At the r2SCAN+rVV10 level, K3Np2ZrS6 (C2/m) shows a free-carrier plasma frequency of 1.25 eV, a root-mean-square Fermi velocity of 2.16 ×10⁵ m/s, a ρλ of 77.6 ×10⁻¹⁶ Ω m², a min. plasma freq. of 0.20 eV, a largest principal plasma frequency of 1.80 eV and a ρ × λ (best axis) of 41.9 ×10⁻¹⁶ Ω m².